* AgRuPu2 (P4/mmm, No. 123): r²SCAN magnetic polarization J 1.41 T, electron spin polarisation at εF 70 %
* V2P5O16 (P2/c, No. 13): r2SCAN+U magnetic polarization J 0.11 T, electron spin polarisation at εF 100 %
* PuCu2LaO2S2 (P4mm, No. 99): r²SCAN magnetic polarization J 0.44 T
* PbMn3B4O12 (R32, No. 155): r2SCAN+U magnetic polarization J 0.63 T, electron spin polarisation at εF 100 %
* CoVSe4 (Pmn21): r2SCAN+rVV10 magnetic polarization J 0.036 T, electron spin polarisation at εF 18 %
* KNaPa2S5 (I4/mcm): r²SCAN magnetic polarization J 0.11 T, electron spin polarisation at εF 99 %
* FeCaSi4O10 (P4/ncc, No. 130): r2SCAN+U magnetic polarization J 0.22 T
* Ti8Ta2Nb (C2/m): r²SCAN magnetic polarization J 0.091 T, electron spin polarisation at εF 1 %
* In4Sc4La5 (I4/m, No. 87): r²SCAN magnetic polarization J 0.20 T, electron spin polarisation at εF 67 %
* Cr2RbF12 (P1, No. 1): r2SCAN+U+rVV10 magnetic polarization J 0.058 T, electron spin polarisation at εF 100 %
* SnU3Cs3S8 (R-3m, No. 166): r2SCAN+rVV10 magnetic polarization J 0.17 T, electron spin polarisation at εF 100 %
* Sc7V9O24 (P1): r2SCAN+U magnetic polarization J 0.47 T
* Fe5Mo (F-43m, No. 216): r²SCAN magnetic polarization J 1.78 T, electron spin polarisation at εF -33 %
* Y3Fe6Co2Ni (R-3m): r²SCAN magnetic polarization J 1.10 T, electron spin polarisation at εF -38 %
* Co12HfB6 (R-3m, No. 166): r²SCAN magnetic polarization J 0.60 T, electron spin polarisation at εF -29 %
* CaEu(OH)2Br2 (P3m1): r²SCAN magnetic polarization J 0.55 T
* AgGeSeS2 (C2/m, No. 12): r2SCAN+rVV10 magnetic polarization J 0.044 T, electron spin polarisation at εF -43 %
* TaAm2ScO7 (Imma, No. 74): r²SCAN magnetic polarization J 0.96 T
* Ti20Se19 (P1, No. 1): r²SCAN magnetic polarization J 0.025 T, electron spin polarisation at εF 9 %
* K4FeP2S8 (P-1): r2SCAN+rVV10 magnetic polarization J 0.061 T
* TcCs3F7 (P4/mbm, No. 127): r²SCAN magnetic polarization J 0.15 T
* ZnCo (P4/nmm, No. 129): r²SCAN magnetic polarization J 0.84 T, electron spin polarisation at εF -56 %
* ZrVMn (Imma): r²SCAN magnetic polarization J 0.067 T, electron spin polarisation at εF 21 %
* Pt8Fe2Cr (C2/m, No. 12): r²SCAN magnetic polarization J 0.37 T, electron spin polarisation at εF -32 %